Computed values

Within MACE-MPA-0 (machine-learned potential), α-quartz GeO2 (P3121) is found to have a volume of the unit cell of 129.3 Å³, a number of atoms in the cell of 9 and a volume per atom of 14.37 Å³.
Within PBEsol, Zr$_{4}$RuAlN$_{2}$ (P$\bar{6}$m2) is found to have a volume of the unit cell (8 atoms) of 123.1 Å³.
Zr$_{3}$Ti$_{3}$CoSe$_{2}$ (P$\bar{6}$2m) was studied in r²SCAN, where its volume of the unit cell equals 155.5 Å³ and its number of atoms in the cell equals 9.
Within revPBE, orthorhombic PtSi (Pnma) is found to have a volume of the unit cell (Z = 4) of 124.9 Å³.
Within LDA, InB$_{3}$N$_{2}$As$_{2}$ (Pmm2) is found to have a volume of the unit cell (Z = 1) of 111.0 Å³ and a volume per atom of 13.87 Å³.
Within r²SCAN, Mg$_{8}$Cu$_{2}$AgIn$_{3}$ (P4/mmm) is found to have a volume of the unit cell of 553.0 Å³ and a number of formula units Z of 2.
otavite (CdCO$_{3}$) (R$\bar{3}$c) was studied in PBEsol, where its volume of the unit cell (hexagonal axes, Z = 6) equals 344.7 Å³.
CeOAt (P4/nmm) was studied in r2SCAN+rVV10, where its volume of the unit cell equals 162.2 Å³ and its number of formula units Z equals 2.